BaBe2Si2O7 (Pmn21) by DFT (r2SCAN) => unit-cell volume (Z = 2) 267.8 Å³
MgSc3Si (Cmcm) by DFT (r2SCAN) => unit-cell volume (20 atoms) 440.4 Å³
Ti6O (Cmmm) by HSE12 => unit-cell volume 206.9 Å³, number of atoms in the cell 14
SnGeSi (Cm) by PET-MAD-S 1.6 (machine-learned potential) => unit-cell volume (12 atoms) 306.5 Å³, volume per atom 25.54 Å³
PtPd2V3 (P4/mmm) by mBEEF (remark: doubtful: the pseudopotential, basis or grid may have caused an error) => unit-cell volume 81.68 Å³, number of atoms in the cell 6, volume per atom 13.61 Å³
InCuSTe (R3m) by DFT (PBEsol) => unit-cell volume (hexagonal axes) 304.1 Å³, number of atoms in the cell 12, volume per atom 25.34 Å³
Ga5Os8Hf5 (Cmmm) by DFT (r2SCAN) => unit-cell volume (Z = 2) 565.6 Å³
β-diniobium nitride (P-31m) by PET-OMat-S (machine-learned potential) => unit-cell volume (9 atoms) 124.2 Å³
Ni7Cr (Fm-3m) by DFT (r2SCAN) => unit-cell volume 345.6 Å³, number of atoms in the cell 32
Al2GaAs3 (I-4m2) by PET-OMat-S (machine-learned potential) => unit-cell volume 283.6 Å³, number of atoms in the cell 12
GaInSc2O6 (P-6m2) by DFT (PBEsol) => unit-cell volume 119.2 Å³, number of formula units Z 1
MnNiCaGe2 (I-4m2) by DFT-LDA (remark: doubtful: the cells may be in different spin or electronic states, so their differences needn't come from the stated change) => unit-cell volume 157.7 Å³, number of formula units Z 2
Ba2OS (R-3m) by MACE-MPA-0 (machine-learned potential) => unit-cell volume (hexagonal axes) 327.4 Å³, number of formula units Z 3
Ga2InP2Sb (Imm2) by DFT (PBEsol) => unit-cell volume 293.0 Å³, number of formula units Z 2
CdCaSeS (P3m1) by r2SCAN+rVV10 => unit-cell volume (4 atoms) 111.5 Å³, volume per atom 27.87 Å³
Cu2ZnSnSeTe3 (Ama2) by PET-OMat-S (machine-learned potential) => unit-cell volume 897.1 Å³, number of formula units Z 4, volume per atom 28.04 Å³